DFT results

TaW₂Ru (space group C2/m, #12)
functional: r²SCAN
electron-phonon coupling constant λ: 0.608
mean free path of electrons at 300 K: 5.507 nm

CrIr₃ (space group Pm3̄m, #221), (311) facet, slab thickness = 6.8 Å
functional: r²SCAN
average DOS within approximately ±0.2 eV of the Fermi level: 0.919 states/eV per atom
spin polarization near EF: 27.43 %
largest local magnetic moment (spin contribution): 3.279 μ_B

HfTiSi (space group Fmmm)
functional: SOGGA
average DOS within approximately ±0.2 eV of the Fermi level: 0.498 states/eV per atom

Ba₃CdTa₂O₉ (space group P3̄m1, #164)
functional: r²SCAN
number of 2p electrons per oxygen atom in filled states: 5.1
DOS-weighted average of E − E_VBM over occupied O 2p states: -1.80 eV

CaTcO₄ (space group I4₁/a, #88)
functional: r²SCAN
minimum Tc–O interatomic distance: 1.77 Å
minimum Ca–O interatomic distance: 2.41 Å

LaNiRhGe₂ (space group P4/nmm, #129)
functional: r²SCAN
ε2^inter(3 eV): 11
ε2^inter(5 eV): 8.7

La₅Mn₃N₈ (space group Cmcm, #63)
functional: r²SCAN
ΔEf: -1.2 eV per atom

KHg2InF8 (space group P-1)
functional: HSE06
computed minimum direct energy gap: 4.11 eV
computed band gap with SOC: 3.80 eV
computed Eg^dir (with SOC): 4.01 eV

NbVGe₂Sb₂ (space group P4mm, #99)
functional: r²SCAN
shear modulus μ: 94.8 GPa
Young's modulus E: 228 GPa
Poisson coefficient: 0.20
crystal density: 8.09 g/cm³
B: 128 GPa
universal anisotropy index (5G_V/GR + KV/KR − 6): 0.07

Ca₂MgO₃ (space group Immm, #71), (001) facet, slab thickness = 14.6 Å
functional: PBEsol
computed band-gap energy: 2.2 eV

LaFeMnSi₂ (space group I4̄m2, #119)
functional: PBEsol
lowest optical phonon frequency at Γ (imaginary shown as negative): 157.1 cm⁻¹

Cu₃Mg(OH)₆Cl₂ (space group R3̄m, #166)
functional: r²SCAN
valence-band separation Ev1 − Ev2 within the VBM spin channel: 0.02 eV

wolframite-type ScTaO₄ (space group P2/c, #13), Ta-on-Sc antisite
functional: r²SCAN with HSE06 band edges
number of singly occupied orbitals in the +2 charge state: 0.00
number of singly occupied orbitals in the +1 charge state: 1
number of singly occupied orbitals in the 0 charge state: 2
number of singly occupied orbitals in the -1 charge state: 3
number of singly occupied orbitals in the -2 charge state: 0.00

As2Se2S (space group R-3m), electrons
functional: HSE06 + SOC
S at carrier concentration 1e+18 cm⁻³ and T = 900 K: -450 uV/K
S at carrier concentration 1e+19 cm⁻³ and T = 900 K: -363 uV/K
S at carrier concentration 1e+20 cm⁻³ and T = 900 K: -207 uV/K
S at carrier concentration 1e+21 cm⁻³ and T = 900 K: -110 uV/K

P21/c Bi2O3(010) on P3121 Te(10-10)
functional: r²SCAN+rVV10 with HSE06 band edges
valence band offset Ev(Bi₂O₃) − Ev(Te): -1.58 eV

W₄Ni (space group I4/m, #87)
functional: PBEsol+DMFT
computed band-gap energy: 0.0 eV

Ba₄AsCl₅ (space group Immm, #71)
functional: r²SCAN+rVV10
ΔE_hull: 50 meV per atom
cohesive energy Ec: 4.43 eV per atom
crystal density: 3.71 g/cm³

Ca4(CN2)N2 (space group Pnma), interstitial N
functional: HSE06
transition level ε(3-/1-) measured from the VBM: 2.18 eV
transition level ε(3-/1-) measured down from the CBM: 0.61 eV

Ni₁₁Sb (space group P4/nmm, #129), double counting: fixed, bands: r2scan, kelvin: 600
functional: r²SCAN+DMFT at 600 K with a fixed double counting, paramagnetic
Eg (DMFT, paramagnetic): 0.0 eV
highest DMFT-calculated instantaneous local moment along the quantization axis: 1.02 μ_B

Al(100) [Fm3̄m] on Pd₁₃Te₃(100) [Fd3̄m]
functional: r²SCAN+rVV10
W_sep: 4.15 J/m2
shortest nearest-neighbour distance across the interface: 2.46 Å
ΔΦ (Al relative to Pd₁₃Te₃): -0.313 eV

ScGa (space group I4₁/amd, #141)
functional: r²SCAN
scandium electric field gradient (Vzz): -0.43 ×10²¹ V/m²
EFG asymmetry parameter η at the Sc site: 0.12
magnitude of the Sc quadrupole coupling constant: 2.29 MHz
frequency of the uppermost Sc NQR line: 0.491 MHz
gallium electric field gradient (Vzz): 2.36 ×10²¹ V/m²
EFG asymmetry parameter η at the Ga site: 0.88

BaSr₂F₇ (space group C2/m, #12)
functional: r²SCAN
ΔE_hull: 66 meV per atom
cohesive energy Ec: 4.92 eV per atom
crystal density: 4.19 g/cm³

Sc₆Sb₅Se (space group C2/m, #12)
functional: r²SCAN
free-carrier plasma frequency: 3.01 eV
root-mean-square Fermi velocity: 6.05 ×10⁵ m/s
λ × ρ0: 33.5 ×10⁻¹⁶ Ω m²
minimum plasma energy ħω_p: 2.96 eV
largest principal plasma frequency: 3.09 eV
figure of merit ρλ along the optimal transport axis: 31.1 ×10⁻¹⁶ Ω m²

K₄Os₂OCl₁₀ (space group I4/mmm, #139)
functional: r²SCAN+rVV10 shifted to the HSE06 gap
absorption threshold for vertical transitions at α = 10 μm⁻¹: 2.05 eV